RhPt4Cu7 (P-3m1), substitutional Au on the Cu site (site 4 of 4), 14.3% Au; GGA-PBEsol; density of states within about 0.4 eV of the Fermi energy: 0.597 states/eV per atom
Sr5AuP (P21/m); r²SCAN; density of electronic states at εF: 0.44 per eV per atom
BaFeSi4O10 (P4/nmm); HSE06; calculated smallest direct band-gap energy Eg,dir: 4.30 eV
ilmenite-type MgGeO3; RPA@r²SCAN; enthalpy of formation: -2.41 eV per atom [experiment: MgGeO3 (phase not stated): formation enthalpy -1208.3 kJ/mol (298 K)]
KNaH4N2 (Pm); RPA@r²SCAN (remark: doubtful: the cell and its end members may not have kept one structure); mixing enthalpy with respect to P21/m KH2N and P21/m NaH2N: 23.86 meV atom⁻¹
Zn2PN3 (Cmc21); r²SCAN+rVV10, quasi-harmonic to first order; mean αL (r²SCAN, 300–1000 K): 6.4 ×10⁻⁶ K⁻¹; constant-volume thermal pressure coefficient at 300 K from the r2SCAN functional: 2.84 MPa/K; thermodynamic Gruneisen parameter γth at T = 300 K from the r2SCAN meta-GGA: 1.08; average linear CTE at 300 K (r2SCAN): 4.9 ×10⁻⁶ K⁻¹
Zn2Si2SbAs3 (C2), p-type conduction; r²SCAN + SOC (remark: The undoped crystal's own electrons and holes change the coefficient by 10 μV/K or more up to 10¹⁸ per cm³ at 900 K, and the second set's often at heavier doping and lower temperature too. Those values hang on the gap, and on giving electrons and holes the same relaxation time. r2SCAN usually makes a gap too narrow. HSE06 gives these bands a gap of 1.29 eV); Seebeck coefficient (1e+18 cm⁻³ doping, 600 K): 537 uV/K; Seebeck coefficient (1e+19 cm⁻³ doping, 600 K): 345 uV/K; Seebeck coefficient (1e+20 cm⁻³ doping, 600 K): 181 uV/K; Seebeck coefficient (1e+21 cm⁻³ doping, 600 K): 80 uV/K
2H-SiC (P63mc), Si 2p3/2 photoelectron line; HSE06; BE relative to the VBM: 98.94 eV
Mg2Co2Al (Immm); r²SCAN; slope of ln(magnetic moment) vs. ln(volume): 1.15; K: 80.1 GPa
FeIr2Pt (I-4m2); r²SCAN; Fe 3d orbital occupancy per atom: 6.5; occupied Fe 3d band centre relative to EF: -3.72 eV; Ir 5d orbital occupancy per atom: 8.0; occupied Ir 5d band centre relative to EF: -3.56 eV; Pt 5d orbital occupancy per atom: 8.9; occupied Pt 5d band centre relative to EF: -4.39 eV
La2MnNi2 (Immm); r²SCAN; plasma energy: 2.45 eV; rms electron group velocity at EF: 2.50 ×10⁵ m/s; ρ0λ product: 22.4 ×10⁻¹⁶ Ω m²; lowest plasma frequency ωp: 2.04 eV; maximum Drude plasma frequency: 2.99 eV; best-axis ρλ: 15.5 ×10⁻¹⁶ Ω m²
KAlP (C2/m); r²SCAN; average Bader volume per K atom: 20.7 Å³; average Bader volume per Al atom: 13.8 Å³; average Bader volume per P atom: 37.4 Å³
Ca2Cu2Ag (P4/mbm); r²SCAN; K0: 49 GPa
Zn2HfSiO6 (R3); r²SCAN; cell volume per atom: 10.0 A^3/atom
YCO3F (P-62m); SevenNet-0 (machine-learned potential); highest Γ-point phonon frequency of the simulation cell: 1462 1/cm
Al2O3–Sc2O3–SiO2 glass (48.3 mol% Al2O3, 18.3 mol% Sc2O3, 33.3 mol% SiO2); r²SCAN with HSE06's shift (remark: a learned potential made the glass); calculated Tauc bandgap Eg: 6.012 eV; refractive index at a wavelength of 633 nm: 1.709
SrGeSe2 (Pmc21); r²SCAN + SOC (remark: The undoped crystal's own electrons and holes change the coefficient by 10 μV/K or more up to 10¹⁸ per cm³ at 900 K, and the second set's often at heavier doping and lower temperature too. Those values hang on the gap, and on giving electrons and holes the same relaxation time. r2SCAN usually makes a gap too narrow. HSE06 gives these bands a gap of 1.07 eV); a-axis Seebeck coefficient αa (undoped, T = 900 K): -94 uV/K; thermoelectric power of the undoped crystal parallel to the b axis at 600 K: -468 uV/K; thermoelectric power of the undoped crystal parallel to the b axis at 900 K: -323 uV/K; Seebeck tensor component Scc at 600 K without doping: -273 uV/K; Seebeck tensor component Scc at 900 K without doping: -218 uV/K
boron phosphide (110) with an YPt3 overlayer; r²SCAN; interfacial energy σ: 1.31 J/m²
Sm2Al3O6N (P-421m); r²SCAN; enthalpy of formation: -3.19 eV per atom
Zn3Se2S (Cmc21); HSE06+D3; enthalpy of formation: -0.87 eV per atom
nordenskiöldine (CaSn(BO3)2), at 600 K; r²SCAN; phonon thermal conductivity (κph): 5.4 W/m·K; isotopically pure lattice thermal conductivity: 5.5 W/m·K; phonon thermal conductivity for a grain size of 100 nm: 4.1 W/m·K; lattice contribution to the thermal diffusivity: 1.7 mm²/s; volumetric specific heat at constant volume: 3.18 MJ/(m³ K); mode-heat-capacity-weighted average anharmonic linewidth as a percentage of frequency: 2.7
Sc4Rh3Pd (R-3m); r²SCAN; nearest-neighbour bond length d(Sc–Rh): 2.76 Å; nearest-neighbour bond length d(Sc–Pd): 2.81 Å
InGa2AlN2P2 (Pm); r²SCAN; volumetric mass density: 4.704 g/cm3; mean nearest-neighbor separation: 2.108 Å; a-axis lattice constant: 6.230 Å; unit-cell parameter b: 3.549 Å; lattice parameter c: 6.237 Å; cell angle beta (conventional cell): 108.1 degrees
BaSi(BO3)2 (R-3); r²SCAN; phonon cutoff frequency: 1413 1/cm; frequency of the uppermost LO branch as q → 0: 1413 1/cm; phonon band center: 566 1/cm; Debye temperature θD from the average phonon frequency: 1086 K; maximum phonon gap: 183 1/cm; ZPE: 105.3 meV atom⁻¹